r2SCAN meta-GGA run on monoclinic La(SeO₃)F (P2₁/c) finished: incompressibility = 54 GPa
r²SCAN+rVV10 run on tetragonal Sn₄SbTe₃ (I4/mmm) finished: incompressibility = 49 GPa
r²SCAN+rVV10 run on tetragonal MgMnTe₂ (magnesium manganese telluride) (P-4m2) finished: incompressibility = 40 GPa
r2SCAN meta-GGA run on orthorhombic ordered Mg₀.₅Zn₀.₅S (Pmn2₁) finished: incompressibility = 68 GPa
r²SCAN+rVV10 run on C10H18N8O14U (P-1) finished: incompressibility = 14 GPa
r2SCAN meta-GGA run on rhombohedral Sc₈C₃ON₃ (R-3m) finished: incompressibility = 171 GPa
r2SCAN meta-GGA run on orthorhombic Sr₃Cu₄Si₄ (strontium copper silicide) (Immm) finished: incompressibility = 74 GPa
MACE-MPA-0 (machine-learned potential) run on monoclinic SnGe₂SSeTe (Cm) finished: incompressibility = 20 GPa